- LuV2O6 (space group C2/m, no. 12): HSE06 (remark: other calculations of this phase find no net moment) net moment 1.00 μB per formula unit
- CdCuV2O7 (space group C2, no. 5): r²SCANh (remark: another spin order may be lower) total magnetic moment 1.00 μB per formula unit
- Ba2Ag3Ge5 (space group P42/mcm): r2SCAN net magnetic moment per formula unit 0.00 μB
- Co3Ni (space group P63/mmc, no. 194): AM05 magnetic moment per formula unit 5.63 μB